Nb14InSn (Cmmm) / r2SCAN / energy above the convex hull 28 meV atom⁻¹ / atomisation energy per atom 6.03 eV atom⁻¹ / electronic DOS g(E_F) 1.04 per eV per atom / γ_bare 39.2 mJ/(mol K²) / density 8.66 g cm⁻³ / energy of formation including the spin-orbit interaction -0.051 eV atom⁻¹
Nb4Mo (I4/m) / r2SCAN / energy above the convex hull 5 meV atom⁻¹ / atomisation energy per atom 6.33 eV atom⁻¹ / electronic DOS g(E_F) 1.13 per eV per atom / γ_bare 13.35 mJ/(mol K²) / density 8.89 g cm⁻³
KBeTiS3 (Cmcm) / r2SCAN / energy above the convex hull 32 meV atom⁻¹ / atomisation energy per atom 4.49 eV atom⁻¹ / electronic DOS g(E_F) 0.10 per eV per atom / γ_bare 1.44 mJ/(mol K²) / density 2.63 g cm⁻³
YMgCu2 (P6_3/mmc) / r2SCAN / energy above the convex hull 20 meV atom⁻¹ / atomisation energy per atom 3.60 eV atom⁻¹ / electronic DOS g(E_F) 0.77 per eV per atom / γ_bare 7.28 mJ/(mol K²) / density 5.39 g cm⁻³
HfAuZn (P6_3/mmc) / r2SCAN / energy above the convex hull 57 meV atom⁻¹ / atomisation energy per atom 4.16 eV atom⁻¹ / electronic DOS g(E_F) 0.39 per eV per atom / γ_bare 2.79 mJ/(mol K²) / density 13.64 g cm⁻³ / energy of formation including the spin-orbit interaction -0.445 eV atom⁻¹
Ni3AgSb8 (R-3) / r2SCAN / energy above the convex hull 68 meV atom⁻¹ / atomisation energy per atom 3.18 eV atom⁻¹ / electronic DOS g(E_F) 0.32 per eV per atom / γ_bare 8.9 mJ/(mol K²) / density 8.01 g cm⁻³ / energy of formation including the spin-orbit interaction -0.075 eV atom⁻¹
Mg3AlB8 (P6/mmm) / r2SCAN / energy above the convex hull 0.0 meV atom⁻¹ / atomisation energy per atom 5.04 eV atom⁻¹ / electronic DOS g(E_F) 0.16 per eV per atom / γ_bare 4.7 mJ/(mol K²) / density 2.80 g cm⁻³
Sc2Hf4Ga3N3 (C2/c) / r2SCAN / energy above the convex hull 98 meV atom⁻¹ / atomisation energy per atom 5.99 eV atom⁻¹ / electronic DOS g(E_F) 0.25 per eV per atom / γ_bare 7.0 mJ/(mol K²) / density 9.40 g cm⁻³ / energy of formation including the spin-orbit interaction -1.286 eV atom⁻¹
Ca2Pd2Cu (C2/c) / r2SCAN / energy above the convex hull 13 meV atom⁻¹ / atomisation energy per atom 3.81 eV atom⁻¹ / electronic DOS g(E_F) 0.30 per eV per atom / γ_bare 3.55 mJ/(mol K²) / density 5.78 g cm⁻³
La4MnGa12 (Im-3m) / r2SCAN / energy above the convex hull 101 meV atom⁻¹ / atomisation energy per atom 3.68 eV atom⁻¹ / electronic DOS g(E_F) 0.40 per eV per atom / γ_bare 16.1 mJ/(mol K²) / density 6.74 g cm⁻³
La8IrPt2C (P2/m) / r2SCAN / energy above the convex hull 84 meV atom⁻¹ / atomisation energy per atom 5.40 eV atom⁻¹ / electronic DOS g(E_F) 0.96 per eV per atom / γ_bare 27.1 mJ/(mol K²) / density 7.27 g cm⁻³ / energy of formation including the spin-orbit interaction -0.593 eV atom⁻¹
TaCrNi (Amm2) / r2SCAN / energy above the convex hull 116 meV atom⁻¹ / atomisation energy per atom 5.44 eV atom⁻¹ / electronic DOS g(E_F) 0.92 per eV per atom / γ_bare 6.48 mJ/(mol K²) / density 12.03 g cm⁻³ / energy of formation including the spin-orbit interaction -0.080 eV atom⁻¹
Ca2Pd3Ge2 (Pmma) / r2SCAN / energy above the convex hull 73 meV atom⁻¹ / atomisation energy per atom 4.20 eV atom⁻¹ / electronic DOS g(E_F) 0.41 per eV per atom / γ_bare 6.86 mJ/(mol K²) / density 6.32 g cm⁻³
MgCo6As4 (P-6m2) / r2SCAN / energy above the convex hull 67 meV atom⁻¹ / atomisation energy per atom 3.96 eV atom⁻¹ / electronic DOS g(E_F) 0.31 per eV per atom / γ_bare 8.0 mJ/(mol K²) / density 7.97 g cm⁻³
Mg2PtZn6 (P-3m1) / r2SCAN / energy above the convex hull 77 meV atom⁻¹ / atomisation energy per atom 2.24 eV atom⁻¹ / electronic DOS g(E_F) 0.32 per eV per atom / γ_bare 6.75 mJ/(mol K²) / density 7.28 g cm⁻³ / energy of formation including the spin-orbit interaction -0.245 eV atom⁻¹
La3YO (Pm-3m) / r²SCAN+rVV10 / energy above the convex hull 56 meV atom⁻¹ / atomisation energy per atom 5.23 eV atom⁻¹ / electronic DOS g(E_F) 0.72 per eV per atom / γ_bare 8.50 mJ/(mol K²) / density 6.29 g cm⁻³